Calculated properties

Sr2Fe2O5 (C2/c), transition: Néel / r2SCAN+rVV10 fit to orders / θCW (fit to energies of magnetic configurations): -1623 K / spin-wave bandwidth from exchange constants fitted to magnetic orderings: 155 meV / magnon velocity vm by energy-mapping analysis: 50.4 km s⁻¹
TiCrCl4 (C2/c), transition: Néel / r2SCAN+U+rVV10 fit to orders / θCW (fit to energies of magnetic configurations): -151 K
Mn4AsCl5 (C2/m) / r2SCAN+U+rVV10 fit to orders / θCW (fit to energies of magnetic configurations): -391 K
iron oxyfluoride (Pmn21), transition: Néel / r2SCAN+U fit to orders / θCW (fit to energies of magnetic configurations): -1204 K
rock salt manganese monoxide, transition: Néel / r2SCAN+U fit to orders / θCW (fit to energies of magnetic configurations): -407 K / spin-wave bandwidth from exchange constants fitted to magnetic orderings: 26 meV / magnon velocity vm by energy-mapping analysis: 10.1 km s⁻¹; vs lab value: Curie-Weiss temperature = -610 K (fcc)
ferric sulfide (R-3c), transition: Néel / r2SCAN fit to orders / θCW (fit to energies of magnetic configurations): -1716 K / spin-wave bandwidth from exchange constants fitted to magnetic orderings: 299 meV / magnon velocity vm by energy-mapping analysis: 103.7 km s⁻¹
thallium cobalt trichloride (R-3c), transition: Néel / r2SCAN+U fit to orders / θCW (fit to energies of magnetic configurations): -330 K / spin-wave bandwidth from exchange constants fitted to magnetic orderings: 48 meV / magnon velocity vm by energy-mapping analysis: 20.6 km s⁻¹
vanadium monoxide (P63/mmc), transition: Néel / r2SCAN fit to orders / θCW (fit to energies of magnetic configurations): -2364 K
CrPdKF6 (F-43m), transition: Curie / r2SCAN+U fit to orders / θCW (fit to energies of magnetic configurations): 215 K / spin-wave bandwidth from exchange constants fitted to magnetic orderings: 117 meV / Dsw (energy-mapping method): 91 meV Å²
MoTlCl6 (R3), transition: Néel / r2SCAN+U+rVV10 fit to orders / θCW (fit to energies of magnetic configurations): -120 K
spinel CdCr2S4 (Fd-3m), transition: Curie / r2SCAN+rVV10 fit to orders / θCW (fit to energies of magnetic configurations): 238 K / spin-wave bandwidth from exchange constants fitted to magnetic orderings: 65 meV / Dsw (energy-mapping method): 40 meV Å²; vs lab value: Curie-Weiss temperature = 135 K (spinel)
Ag2MgFe2S5 (Cm), transition: Néel / r2SCAN fit to orders / θCW (fit to energies of magnetic configurations): -1816 K / spin-wave bandwidth from exchange constants fitted to magnetic orderings: 167 meV / magnon velocity vm by energy-mapping analysis: 64.5 km s⁻¹
CrMn2K2S4 (Ibam), transition: Néel / r2SCAN+rVV10 fit to orders / θCW (fit to energies of magnetic configurations): -2130 K
MnRbP (P4/nmm), transition: Néel / r2SCAN+rVV10 fit to orders / θCW (fit to energies of magnetic configurations): -2377 K / spin-wave bandwidth from exchange constants fitted to magnetic orderings: 152 meV / magnon velocity vm by energy-mapping analysis: 39.8 km s⁻¹
KMn3O6 (Cm), transition: Néel / r2SCAN+U fit to orders / θCW (fit to energies of magnetic configurations): 36 K / spin-wave bandwidth from exchange constants fitted to magnetic orderings: 29 meV / magnon velocity vm by energy-mapping analysis: 2.4 km s⁻¹
VFe3O6 (R-3), transition: Curie / r2SCAN+U fit to orders / θCW (fit to energies of magnetic configurations): -846 K / spin-wave bandwidth from exchange constants fitted to magnetic orderings: 217 meV / Dsw (energy-mapping method): 1127 meV Å²
MnCrO3 (P-1), transition: Néel / r2SCAN fit to orders / θCW (fit to energies of magnetic configurations): -306 K / spin-wave bandwidth from exchange constants fitted to magnetic orderings: 62 meV / magnon velocity vm by energy-mapping analysis: 13.8 km s⁻¹; vs lab value: MnCrO3 (triclinically distorted ilmenite type): Curie-Weiss temperature = -380 K (magnetic susceptibility)
TlMn2AsTe (I4mm), transition: Néel / r2SCAN+rVV10 fit to orders / θCW (fit to energies of magnetic configurations): -2120 K
thortveitite-type manganese(II) pyrophosphate (C2/m), transition: Néel / r2SCAN+U fit to orders / θCW (fit to energies of magnetic configurations): -2 K / spin-wave bandwidth from exchange constants fitted to magnetic orderings: 3 meV / magnon velocity vm by energy-mapping analysis: 0.6 km s⁻¹; vs lab value: Curie-Weiss temperature = -13 K (polycrystal, magnetic susceptibility)